First-principles data

Compound & Theory & Spin moment of Mn [μB] \\
\hline
half-Heusler MnIrSn & HSE06+D3 & 4.14 \\